{"compound": "Fm-3m KI(100) on P2/c ScTaO4(010)", "method": "r2SCAN+rVV10", "work of separation [J/m²]": 0.655, "shortest distance across [Å]": 2.81, "interface dipole [eV]": -0.714}
{"compound": "AlGaAs2(100) [zincblende (110)]/ferroelectric orthorhombic HfO2(110)", "method": "r2SCAN+rVV10", "work of separation [J/m²]": 1.36, "shortest distance across [Å]": 1.78, "interface dipole [eV]": 2.01}
{"compound": "PdSe2(001)/LaYO3(100)", "method": "r2SCAN+rVV10", "work of separation [J/m²]": 0.51, "shortest distance across [Å]": 2.22, "interface dipole [eV]": 0.57}
{"compound": "ScAl3(111)/Nb4AlC3(0001)", "method": "r2SCAN+rVV10", "work of separation [J/m²]": 3.66, "shortest distance across [Å]": 2.72, "contact potential [eV]": -0.198}
{"compound": "SrS(100)/InOF(101), fit 2", "method": "r2SCAN+rVV10", "work of separation [J/m²]": 0.643, "shortest distance across [Å]": 2.39, "interface dipole [eV]": -0.757}
{"compound": "Fddd RuAl2(001) on Fm-3m HgF2(111)", "method": "r2SCAN+rVV10", "work of separation [J/m²]": 2.46, "shortest distance across [Å]": 1.76, "interface dipole [eV]": -1.62}
{"compound": "Au(110)/CdTe(110), fit 2", "method": "r2SCAN+rVV10", "remark": "this method failed a lab check: work of separation", "work of separation [J/m²]": 1.04}
{"compound": "FeNi3(110)/BaSnO3(110)", "method": "r2SCAN+rVV10", "remark": "this method failed a lab check: work of separation", "work of separation [J/m²]": 2.13}
{"compound": "P21/c MoO2(10-1) on Fd-3m YRh2(110)", "method": "r2SCAN+rVV10", "work of separation [J/m²]": 2.71, "shortest distance across [Å]": 2.12, "contact potential [eV]": 2.76}
{"compound": "Os(0001) on N-ended Ta2N(−12−11) (ε-Fe2N structure)", "method": "r2SCAN+rVV10", "work of separation [J/m²]": 4.36, "work of adhesion (at most twice the metal's surface energy) [J/m²]": 4.36, "contact angle [degrees]": 79, "spacing [Å]": 1.57}
{"compound": "Al(001)/AlF3(01−12) (rhombohedral trifluoride type) stack", "method": "r2SCAN+rVV10", "remark": "this method failed a lab check: a work of adhesion's change between two substrates", "work of separation [J/m²]": 0.380, "work of adhesion (at most twice the metal's surface energy) [J/m²]": 0.380, "contact angle [degrees]": 133}
{"compound": "P63/mmc Ho(0001) on Fm-3m YH2(111)", "method": "r2SCAN+rVV10", "work of separation [J/m²]": 2.05, "shortest distance across [Å]": 2.22, "contact potential [eV]": 0.392}
{"compound": "I4/mmm Mn2Au(001) on F-43m CdTe(100)", "method": "r2SCAN+rVV10", "remark": "this method failed a lab check: work of separation", "work of separation [J/m²]": 1.55}
{"compound": "ZnF2(101)/hexagonal MoS2(0001)", "method": "r2SCAN+rVV10", "work of separation [J/m²]": 0.341, "shortest distance across [Å]": 2.88, "interface dipole [eV]": 0.397}
{"compound": "YOF(0001)/Bi2O2Se(101)", "method": "r2SCAN+rVV10", "work of separation [J/m²]": 0.26, "shortest distance across [Å]": 2.85, "interface dipole [eV]": -0.18}
{"compound": "CuZn(110)/NiGe(210) (MnP type) stack", "method": "r2SCAN+rVV10", "work of separation [J/m²]": 2.44, "work of adhesion (at most twice the metal's surface energy) [J/m²]": 2.44, "contact angle [degrees]": 59, "spacing [Å]": 1.65}
{"compound": "Fm-3m ScSe(100) on Pnma Cs2S(100)", "method": "r2SCAN+rVV10", "remark": "this method failed a lab check: work of separation", "work of separation [J/m²]": 0.229}
{"compound": "FeRh(110)/NbFeSb(110)", "method": "r2SCAN+rVV10", "remark": "this method failed a lab check: work of separation", "work of separation [J/m²]": 3.96}
{"compound": "Mg(10-10)/As2Te3(100)", "method": "r2SCAN+rVV10", "remark": "this method failed a lab check: work of separation", "work of separation [J/m²]": 1.21}
{"compound": "Nb3Ge(110)/rhombohedral LaAlO3(11-20)", "method": "r2SCAN+rVV10", "remark": "this method failed a lab check: work of separation", "work of separation [J/m²]": 2.22}
{"compound": "CsCl(110)/BeS(100), fit 2", "method": "r2SCAN+rVV10", "work of separation [J/m²]": 0.642, "shortest distance across [Å]": 1.99, "interface dipole [eV]": -1.14}
{"compound": "MoSi2(001)/NbB(010)", "method": "r2SCAN+rVV10", "work of separation [J/m²]": 4.57, "shortest distance across [Å]": 2.33, "contact potential [eV]": 0.51}
{"compound": "Cr(100)/ZnSe2(100)", "method": "r2SCAN+rVV10", "remark": "this method failed a lab check: work of separation", "work of separation [J/m²]": 2.74}
{"compound": "SrCaSn(100)/TlI(010)", "method": "r2SCAN+rVV10", "work of separation [J/m²]": 0.80, "shortest distance across [Å]": 3.06, "interface dipole [eV]": -1.47}
{"compound": "Ag(111)/B-terminated TaB2(0001) (aluminium diboride type) stack", "method": "r2SCAN+rVV10", "work of separation [J/m²]": 2.09, "work of adhesion (at most twice the metal's surface energy) [J/m²]": 2.09, "contact angle [degrees]": 46, "spacing [Å]": 2.27}
{"compound": "AgAlS2(110)/HfS2(0001)", "method": "r2SCAN+rVV10", "work of separation [J/m²]": 0.21, "shortest distance across [Å]": 3.34, "interface dipole [eV]": 0.00}
{"compound": "MgO(100)/YSF(10-10)", "method": "r2SCAN+rVV10", "work of separation [J/m²]": 0.47, "shortest distance across [Å]": 2.11, "interface dipole [eV]": -0.58}
{"compound": "Ba3P14(011)/WSe2(0001)", "method": "r2SCAN+rVV10", "work of separation [J/m²]": 0.155, "shortest distance across [Å]": 3.02, "interface dipole [eV]": -0.135}
{"compound": "Sr2B2O5(001)/Sc2Se3(001)", "method": "r2SCAN+rVV10", "work of separation [J/m²]": 1.18, "shortest distance across [Å]": 2.00, "interface dipole [eV]": -2.45}
{"compound": "Al(110)/MoO3(100)", "method": "r2SCAN+rVV10", "remark": "this method failed a lab check: work of separation", "work of separation [J/m²]": 2.06}
{"compound": "Au(111)/TaRu(111), fit 2", "method": "r2SCAN+rVV10", "work of separation [J/m²]": 3.59, "shortest distance across [Å]": 2.61, "contact potential [eV]": 0.665}
{"compound": "Im-3m Li(111) on I-4 Ni3P(110)", "method": "r2SCAN+rVV10", "work of separation [J/m²]": 2.22, "shortest distance across [Å]": 2.38, "contact potential [eV]": -2.01}